DFT results

## ZrAuHg4 (P6/mmm)
DFT (PBEsol) results
ΔE<sub>f</sub>: -0.07 eV atom⁻¹

## AgPt7 (R-3m)
mBEEF results
DOS within ~0.2 eV of E<sub>F</sub>: 1.504 states/eV per atom